Calculated properties

At the DFT-r2SCAN level, CsBaSF [No. 129] shows a volume of the unit cell of 246.2 Å³ and a number of formula units Z of 2.
At the SevenNet-l3i5 (machine-learned potential) level, Ho3ScN4 [Pm-3m] (remark: not the ground state) shows a unit cell volume of 110.8 Å³ and a number of atoms in the cell of 8.
At the DFT-PBEsol level, Ni6ZnPb [No. 187] shows a volume of the unit cell of 96.99 Å³ and a number of formula units Z of 1.
According to RPBE, Ti4IrCu3 [No. 123] has a unit cell volume (8 atoms) of 120.7 Å³.
At the DFT-PBEsol level, thallium hexafluorophosphate [No. 166] shows a cell volume (hexagonal axes, 24 atoms) of 361.3 Å³ and a volume per atom of 15.05 Å³.
According to DFT-r2SCAN, MgZrZn2 [P4/mmm] has a cell volume (4 atoms) of 70.73 Å³.
At the r²SCAN+U level, Ba3Mn2TiO9 [No. 166] shows a cell volume (hexagonal axes) of 597.6 Å³, a number of formula units Z of 3 and a volume per atom of 13.28 Å³.
According to DFT-r2SCAN, BaFe2TiO6 [No. 146] has a volume of the unit cell (hexagonal axes, Z = 3) of 353.4 Å³.
According to DFT-r2SCAN, Ti3P2Se [P63/mmc] has a cell volume V of 194.9 Å³ and a number of formula units Z of 2.
According to PET-OMat-S (machine-learned potential), PtPdSi [F-43m] has a volume of the conventional unit cell (12 atoms) of 188.2 Å³.
At the MACE-MPA-0 (machine-learned potential) level, ordered Hf0.25Zr0.25Ti0.5NbGe [No. 38] shows a volume of the conventional unit cell of 430.7 Å³ and a number of atoms in the cell of 24.
According to DFT-r2SCAN, ordered Sn0.0625Ge0.0625Si0.875 [No. 111] has a volume of the unit cell (16 atoms) of 336.5 Å³ and a volume per atom of 21.03 Å³.
According to DFT-r2SCAN, silver thiophosphate [No. 215] has a unit cell volume (8 atoms) of 174.4 Å³.
At the SevenNet-0 (machine-learned potential) level, TiIrAl2 [No. 139] (remark: doubtful) shows a unit cell volume of 119.0 Å³, a number of formula units Z of 2 and a volume per atom of 14.87 Å³.
According to DFT-PBE, AuGaSe2 [P3m1] has a cell volume V (Z = 1) of 107.2 Å³.
According to SevenNet-0 (machine-learned potential), Mg5CdIr4Ag2 [No. 139] has a cell volume of 399.0 Å³ and a number of formula units Z of 2.
According to Hartree-Fock, Ga4SnSb2Te [No. 42] has a volume of the conventional unit cell (96 atoms) of 2972 Å³.
According to DFT-r2SCAN, TiNb5Ru10B4 [No. 83] has a cell volume V (Z = 1) of 262.2 Å³ and a volume per atom of 13.11 Å³.
According to PET-OMAD-S+D3(BJ) (machine-learned potential), Cu4Cl2IBr [I-4] has a volume of the unit cell of 325.7 Å³ and a number of atoms in the cell of 16.
At the PET-OMat-S (machine-learned potential) level, ZrPtSi [Pnma] shows a volume of the conventional unit cell of 198.4 Å³ and a number of formula units Z of 4.
According to DFT-PBE, zincblende cadmium selenide has a unit cell volume (8 atoms) of 238.7 Å³.
According to PET-OMat-S (machine-learned potential), Cs3RbPd2Te4 [C2] has a volume of the unit cell of 777.0 Å³ and a number of formula units Z of 2.
According to PET-MAD (a learned potential that was trained on r²SCAN), at its own relaxed structure and not DFT's, LBO (lithium triborate) [No. 33] has a volume of the conventional unit cell of 319.3 Å³, a number of atoms in the cell of 36 and a volume per atom of 8.870 Å³.
At the PET-OMat-S (machine-learned potential) level, FeNi6Sb [No. 123] shows a conventional cell volume (8 atoms) of 95.85 Å³.
According to revTPSS, tetragonal CsAuCl3 perovskite [I4/mmm] has a conventional cell volume (Z = 4) of 622.0 Å³.
At the DFT-r2SCAN level, WMo2 [No. 227] shows a unit-cell volume of 387.0 Å³ and a number of atoms in the cell of 24.
At the PET-OMat-S (machine-learned potential) level, Lu4SnC2As [No. 187] shows a unit cell volume (8 atoms) of 159.4 Å³.
At the DFT-r2SCAN level, Y3As2S [P-3m1] shows a cell volume V (Z = 1) of 141.2 Å³.
According to GFN1-xTB (tight binding), Ge5Si9 [No. 8] has a unit-cell volume (28 atoms) of 638.7 Å³.
According to SevenNet-0 (machine-learned potential), V4NiPd [P2/m] has a volume of the conventional unit cell (6 atoms) of 81.15 Å³.
According to rev-vdW-DF2, Ge2O3H2 [No. 148] has a volume of the unit cell (hexagonal axes, Z = 12) of 1138 Å³.
At the DFT-PBEsol level, ilmenite-type zinc metastannate shows a volume of the unit cell (hexagonal axes) of 342.2 Å³, a number of formula units Z of 6 and a volume per atom of 11.41 Å³.